Zr4NiGa in I422 was studied in HSEsol, where its density of states within about 0.2 eV of the Fermi energy equals 0.836 states/eV per atom. Ru6CoNi3 in P4mm (biaxial ε_∥ = -1.2%, (001) plane) was studied in SOGGA, where its density of states within about 0.2 eV of the Fermi energy equals 1.335 states/eV per atom and its spin polarization around the Fermi energy equals -4.52 %. Mo2CP in P6_3/mmc was studied in DFT-HSE06, where its density of states within about 0.2 eV of the Fermi energy equals 0.570 states/eV per atom. ordered ScZn2.5Hg0.5 in Amm2 was studied in DFT-PBEsol, where its density of states within about 0.2 eV of the Fermi energy equals 0.490 states/eV per atom. Fe2CoPtNi2(110) in P4mm (film 5.5 angstroms in thickness) was studied in DFT-PBEsol, where its density of states within about 0.2 eV of the Fermi energy equals 1.147 states/eV per atom and its largest atomic spin magnetic moment equals 3.014 μB. Within DFT-PBEsol, LaCuRhGe2 in I-4m2 is found to have a density of states within about 0.2 eV of the Fermi energy of 0.705 states/eV per atom, an isotropic shear modulus μ (Hill approximation) of 40.38 GPa, a Hill Young's modulus E_H of 108.7 GPa, an elastic stiffness c11 of 175.6 GPa, an elastic stiffness c12 of 72.21 GPa and an elastic stiffness c13 of 101.2 GPa. Within DFT-PBEsol, Ta3Be2 in P4/mbm is found to have a density of states within about 0.2 eV of the Fermi energy of 0.823 states/eV per atom, an isotropic shear modulus μ (Hill approximation) of 110.2 GPa, a Hill Young's modulus E_H of 278.5 GPa, an elastic stiffness c11 of 334.1 GPa, an elastic stiffness c12 of 98.24 GPa and an elastic stiffness c13 of 150.5 GPa. Ti2VSn in Ama2 was studied in DFT-r2SCAN, where its density of states within about 0.2 eV of the Fermi energy equals 1.486 states/eV per atom. Nb5Ir in Cmmm was studied in DFT-HSE06, where its density of states within about 0.2 eV of the Fermi energy equals 0.561 states/eV per atom. Within DFT-r2SCAN, PdAuIn2(110) in Fm-3m (film 9.4 angstroms in thickness) (remark: doubtful) is found to have a density of states within about 0.2 eV of the Fermi energy of 0.384 states/eV per atom. Ir4CuNi3 in Fmm2 was studied in DFT (LDA), where its density of states within about 0.2 eV of the Fermi energy equals 1.293 states/eV per atom. Within SCAN, ordered Ti0.5Zr0.5S0.5Se1.5 in P3m1 (in the TiMoSSe3 lattice) is found to have a density of states within about 0.2 eV of the Fermi energy of 0.169 states/eV per atom.